Calculated properties

formula & symmetry & system & method & result \\
\hline
Sn2MgBaSe6 & I4/mcm, No. 140 & - & PET-MAD, harmonic, on a structure that the potential relaxed and DFT didn't & ω_upper/ω_lower of the lowest phonon gap (MLIP, 1 if none) 1.13; MLIP zero-point energy E_ZPE 25.7 meV/atom; vibrational entropy at 298 K from a machine-learning potential 411 J/(mol K) \\
SnIn2O5 & Cmcm, No. 63 & - & r2SCAN & C_V at 50 K 26.4 J/(mol K); C_V at 100 K 69.6 J/(mol K); C_V at 200 K 125.6 J/(mol K); C_V at 298 K 155.2 J/(mol K); C_V at 600 K 185.6 J/(mol K); C_V at 1000 K 194.4 J/(mol K) \\
RuNdBa2O6 & C2/m, No. 12 & - & r2SCAN & C_V at 50 K 55 J/(mol K); C_V at 100 K 113 J/(mol K); C_V at 200 K 178 J/(mol K); C_V at 298 K 208 J/(mol K); C_V at 600 K 237 J/(mol K); C_V at 1000 K 245 J/(mol K) \\
A15 SnV3 & - & - & PBEsol+DMFT & electronic heat capacity coefficient 20.388 mJ/(mol K²) \\
Ca2Sr & P4/nmm, No. 129 & - & r2SCAN & E above hull 19 meV/atom; total density of states (TDOS) at E_F 1.13 per eV per atom; γ_band 7.98 mJ/(mol K²); mass density 1.96 g/cm³ \\
Co3Au3Sn2 & Pm & -2% uniaxial strain along [010] & PBEsol+DMFT & electronic heat capacity coefficient 40.944 mJ/(mol K²) \\
In4RhPt & P4/mmm, No. 123 & 1 + 1 superlattice & PBEsol+DMFT & electronic heat capacity coefficient 5.382 mJ/(mol K²) \\
CuAg2YF8 & P-1, No. 2 & - & r2SCAN & E above hull 68 meV/atom; E_coh 4.16 eV/atom; total density of states (TDOS) at E_F 0.35 per eV per atom; γ_band 10.0 mJ/(mol K²); mass density 5.32 g/cm³ \\
Y2Zn3Sn3 & Pmmm & - & r2SCAN & E above hull 119 meV/atom; E_coh 3.21 eV/atom; total density of states (TDOS) at E_F 0.38 per eV per atom; γ_band 7.20 mJ/(mol K²); mass density 6.95 g/cm³; energy of formation including the spin-orbit interaction -0.406 eV/atom \\
Sn3Mg6Sr2 & P-62m, No. 189 & - & r2SCAN & E above hull 51 meV/atom; E_coh 2.53 eV/atom; total density of states (TDOS) at E_F 0.28 per eV per atom; γ_band 7.3 mJ/(mol K²); mass density 3.63 g/cm³; energy of formation including the spin-orbit interaction -0.385 eV/atom \\
NbPt & P4/nmm & on the lattice of WPt & PBEsol+DMFT & electronic heat capacity coefficient 3.044 mJ/(mol K²) \\
CuPd6W & P4/mmm, No. 123 & - & r2SCAN & E above hull 1 meV/atom; E_coh 4.66 eV/atom; total density of states (TDOS) at E_F 0.42 per eV per atom; γ_band 7.92 mJ/(mol K²); mass density 12.68 g/cm³; energy of formation including the spin-orbit interaction -0.101 eV/atom \\
Ga2ZrMg & P4/mmm, No. 123 & - & PBEsol & lowest Γ-point phonon frequency excluding acoustic modes (imaginary reported as negative) 130.7 cm^-1; mean coefficient of linear thermal expansion at room temperature 12.82 10⁻⁶/K; CTE perpendicular to c at room temperature 15.59 10⁻⁶/K; linear thermal expansion coefficient parallel to the c axis at room temperature 7.263 10⁻⁶/K; macroscopic Grüneisen parameter at room temperature 1.605; C_p(300 K) 95.96 J/(mol K) \\
rock-salt yttrium monosulfide (YS) & - & - & r2SCAN+rVV10, quasi-harmonic to first order, at constant pressure, with the electrons' part, if any & heat capacity at constant pressure at room temperature (r2SCAN) 47.2 J/(mol K) \\
CoIr3 & P63/mmc & - & r2SCAN & E above hull 46 meV/atom; E_coh 6.48 eV/atom; total density of states (TDOS) at E_F 0.84 per eV per atom; γ_band 7.96 mJ/(mol K²); mass density 19.43 g/cm³; energy of formation including the spin-orbit interaction 0.041 eV/atom \\
Hf2N2S & Immm, No. 71 & - & r2SCAN & C_V at 50 K 22.5 J/(mol K); C_V at 100 K 49.0 J/(mol K); C_V at 200 K 80.5 J/(mol K); C_V at 298 K 98.0 J/(mol K); C_V at 600 K 116.0 J/(mol K); C_V at 1000 K 121.5 J/(mol K) \\